formula & symmetry & case & method & remark & result & experiment \\
\hline
Pb3CdSe2Te2 & R3m, no. 160 & +1.5% shear, axes [11-20] and [1-100] & MACE-MPA-0 (machine-learned potential) & - & energy difference ΔE with respect to the unstrained lattice 0.266 meV atom⁻¹; shear stress τ 0.180 GPa & - \\
KNaMnO2 & Cccm & - & r²SCAN & - & crystallographic density Dx 3.25 g/cm³; E_compound − E_competing phases 26 meV atom⁻¹; energy of cohesion 3.80 eV/atom & - \\
LaAuZnAsP & P3m1, no. 156 & - & PBE & - & crystallographic density Dx 7.64 g/cm³; E_compound − E_competing phases 10 meV atom⁻¹; energy of cohesion 3.72 eV/atom; density of states at the Fermi level 0.03 per eV per atom & - \\
Li3SrCuN2 & Imma & - & r²SCAN & - & magnetic moment 0.00 μB per atom & - \\
B3O3N & R32, no. 155 & - & r²SCAN & - & magnetic moment 0.00 μB per atom & - \\
Na2CaSiO4 & P213 & compare: mixture & PBEsol against the same mixture & - & PBEsol decomposition energy ΔE_decomp (compound minus competing-phase mixture) 63 meV atom⁻¹ & - \\
Pb2ZrTiO6 & P4mm, no. 99 & ε_biax = +0.8% in the (001) plane & PBEsol & - & directionally averaged hole effective mass (harmonic mean) 0.523 mₑ; energy difference ΔE with respect to the unstrained lattice 0.908 meV atom⁻¹; average in-plane stress (σxx + σyy)/2 (tensile > 0) 1.485 GPa & - \\
FeS2O7 & C2 & - & r2SCAN+U & - & average volume per atom 12.5 Å³/atom & - \\
LuLi & Pm-3m, no. 221 & constrained to the LuAu lattice & r²SCAN & - & electron-phonon coupling constant λ 0.332; conduction-electron mean free path at 300 K 5.674 nm & - \\
Ca2PI & R-3m, no. 166 & under 2 GPa & PBEsol & without LO-TO splitting & highest Γ-point phonon frequency 270 cm⁻¹ & - \\
γ-MoC & P-6m2, no. 187 & under 15 GPa & PBE & - & average volume per atom 10.0 Å³/atom & - \\
Al2Cu & P-3m1, no. 164 & Zn_{Al} defect, doped with 12.5% zinc & r²SCAN & - & DOS near EF (about ±0.4 eV) 0.281 states/eV per atom & - \\
MgZr2N & R-3m & - & r²SCAN & - & calculated energy gap 0.00 eV & - \\
ZrMo3 & Pm-3n, no. 223 & - & r²SCAN & - & crystallographic density Dx 9.07 g/cm³; E_compound − E_competing phases 354 meV atom⁻¹; energy of cohesion 5.39 eV/atom; density of states at the Fermi level 1.01 per eV per atom & - \\
InF3 & R-3c, no. 167 & - & PBE & - & calculated energy gap 4.24 eV & band gap 8.2 eV \\
MoMn2B4 & Immm & - & PBE & - & crystallographic density Dx 6.94 g/cm³; E_compound − E_competing phases 5 meV atom⁻¹; energy of cohesion 6.05 eV/atom; density of states at the Fermi level 0.31 per eV per atom & - \\